KAg5F8 (P1) by r2SCAN shifted to the HSE06 gap -> n(589 nm) at 52° from the a axis 1.56, refractive index at 43° from [001] at a wavelength of 589 nm 1.58, refractive index at 589 nm in a direction 33° from the b axis 1.77
Na5GeAs3 (P21/c) by r2SCAN -> stiffness matrix element C46 0.7 GPa